Computed values

1. NiGe in P4/nmm, -4.5% biaxial strain in the (110) plane: PET-MAD-S 1.6 (machine-learned potential) wavenumber of the lowest-lying optical phonon at the Brillouin zone centre (negative if imaginary) 82.87 cm⁻¹
2. NiCu in Pm-3m, on the lattice of IrCu: DFT-HSE06 calculated band gap 0.00 eV
3. a-Al2O3 covered by Ni3Sn: r2SCAN with HSE06 band edges (remark: a learned potential made the glass; doubtful) p-type Schottky barrier height 4.007 eV
4. RhIrZnSi in F-43m: DFT-r2SCAN N_4d(E_F) of Rh in states/(eV·Rh atom) 0.65, N_5d(E_F) of Ir in states/(eV·Ir atom) 0.47, N_3d(E_F) of Zn in states/(eV·Zn atom) 0.006, N_3p(E_F) of Si in states/(eV·Si atom) 0.22
5. Ra2LuMoO6 in Immm: r2SCAN+U VB1–VB2 splitting in the spin channel of the VBM 1.81 eV
6. CsRbTeF6 in P3, +1% biaxial strain in the (0001) plane: vdW-DF3-opt1 volume per atom 18.4 Å³ per atom
7. LaCu2 on β-Ga2O3(100): DFT-r2SCAN interfacial energy σ -2.86 J/m^2
8. Cs2KRh(CN)6 in P21/c, (10-1) facet, N-terminated, with CN and CN beneath, from the bulk band edges: DFT-HSE06 surface electron affinity (EA) 1.55 eV